{"formula": "AlTaO4", "sg": "Pbcn", "case": "interstitial H, in the growth that favours it most", "xc": "r2SCAN with HSE06 band edges", "remark": "further charges may be stable", "formation energy with Fermi level in mid gap [eV]": 0.06}
{"formula": "Cs2Te3", "sg": "Cmc2_1", "case": "substitutional Se impurity at the Te site, 8b (0.25 0.33 0.85), allowed μ_i giving the lowest defect E_form", "xc": "r2SCAN+rVV10 with HSE06 band edges", "formation energy with Fermi level in mid gap [eV]": 0.06}
{"formula": "PdTiO4", "sg": "I41md", "case": "C on O's site, site 8b at 0 0.31 0.99, in equilibrium with the phases into which the crystal would decompose", "xc": "r2SCAN with HSE06 band edges", "remark": "further charges may be stable", "formation energy with Fermi level in mid gap [eV]": 8.30}
{"formula": "MgHgCd2S4", "sg": "I-42m", "case": "La on Hg's site, in the growth that favours it most", "xc": "r2SCAN+rVV10 with HSE06 band edges", "formation energy with Fermi level in mid gap [eV]": 1.07}
{"formula": "ordered Cd0.2Zn0.8Se", "sg": "R3m", "case": "substitutional N impurity at the Se site, Wyckoff site 3a, (x, y, z) = (0, 0, 0.64), atomic chemical potentials minimizing the defect formation energy", "xc": "r2SCAN with HSE06 band edges", "remark": "further charges may be stable", "formation energy with Fermi level in mid gap [eV]": 2.01}
{"formula": "La2Zr2O7", "sg": "C2/m", "case": "Zr on the La site, defect formation energy minimized over growth conditions", "xc": "r2SCAN with HSE06 band edges", "remark": "further charges may be stable", "formation energy with Fermi level in mid gap [eV]": -1.01}